4-fold coordinated vacancy with a neighboring La atom in HfO2 at a relative chemical potential Δμ(O) of −3 eV by HSE06 hybrid DFT => thermal ionisation energy of the first trapped electron 2.16 eV, effective Hubbard U of the defect 0.603 eV